Calculated properties

Task: estimate the PBEsol result for GaBP2 (P-4m2) (remark: doubtful: the gap is so narrow that the bands may be inverted).
Answer: conduction-band effective mass 0.25 m_e

Task: estimate the r2SCAN result for bismuth orthoborate (Cc).
Answer: conduction-band effective mass 0.92 m_e

Task: estimate the r2SCAN result for PbSn(BO$_3$)$_2$ (R$\bar{3}$).
Answer: conduction-band effective mass 0.54 m_e

Q: What does r2SCAN give for diindium trioxide (P3$_1$21) (ε$_{biax}$ = +1% in the (11$\bar{2}$0) plane)?
A: The conduction-band effective mass is 0.14 m_e.
Measurements on unstrained In2O3 (cubic, Ia-3) find an electron mass of 0.3 m_e.

Task: estimate the r2SCAN result for cubic perovskite CsHgF3 (Pm-3m) (at 10 GPa).
Answer: conduction-band effective mass 0.35 m_e

Q: What does GLLB-SC give for rock-salt SrO (Fm-3m)?
A: The conduction-band effective mass is 0.58 m_e.
Experiment gives it an electron mass of 0.77 m_e (polaron, Hall mobility).

Q: What does PBEsol give for rock-salt strontium monotelluride (Fm$\bar{3}$m)?
A: The conduction-band effective mass is 0.33 m_e.

Task: estimate the PBEsol result for Na$_2$In$_2$SeS$_3$ (Cm) (remark: doubtful).
Answer: conduction-band effective mass 0.38 m_e

Task: estimate the PBE result for GaBO$_2$S (Ima2) ([010], [001] shear strain component = +3.6%).
Answer: conduction-band effective mass 0.36 m_e

Q: What does rSCAN give for GeZrO$_4$ (R$\bar{3}$m) (cell parameters taken from HfZrO$_4$)?
A: The conduction-band effective mass is 0.58 m_e.

Task: estimate the r2SCAN result for zircon-type lutetium(III) phosphate.
Answer: conduction-band effective mass 0.48 m_e

Task: estimate the LDA result for wurtzite aluminium nitride (P6$_3$mc) (ε$_{biax}$ = -1.5% in the (0001) plane).
Answer: conduction-band effective mass 0.33 m_e

Q: What does GLLB-SC give for InAl$_2$N$_3$ (I$\bar{4}$m2) (ε$_{biax}$ = -3% in the (001) plane)?
A: The conduction-band effective mass is 0.26 m_e.

Q: What does PBE+D3(BJ) give for zinc-blende ZnSe (F-43m)?
A: The conduction-band effective mass is 0.10 m_e.
Experiment gives it an electron mass of 0.134 m_e.

Task: estimate the PBEsol result for rock-salt calcium monoselenide (Fm$\bar{3}$m) (P = 1.5 GPa).
Answer: conduction-band effective mass 0.36 m_e

Task: estimate the PBEsol result for K$_2$Li$_2$TeS (Imma).
Answer: conduction-band effective mass 0.28 m_e

Q: What does PBEsol give for Li$_8$Se$_3$S (Pm$\bar{3}$m)?
A: The conduction-band effective mass is 0.37 m_e.

Q: What does PBEsol give for ZnO (F-43m)?
A: The conduction-band effective mass is 0.11 m_e.
In the lab, ZnO (P63mc) shows an electron mass of 0.24 m_e (298 K).

Q: What does PBEsol give for LaNbS4 (C2/c)?
A: The conduction-band effective mass is 0.38 m_e.

Q: What does r2SCAN give for CaMnZnP$_2$ (P3m1)?
A: The conduction-band effective mass is 0.80 m_e.

Task: estimate the r²SCAN+rVV10 result for LuI$_2$Br (P$\bar{1}$).
Answer: conduction-band effective mass 1.44 m_e

Task: estimate the PBE result for CdBeSSe (R3m).
Answer: conduction-band effective mass 0.18 m_e

Task: estimate the r²SCAN+rVV10 result for KAgSe (P4/nmm).
Answer: conduction-band effective mass 0.20 m_e

Task: estimate the WC result for cubic aluminum monophosphide.
Answer: conduction-band effective mass 0.31 m_e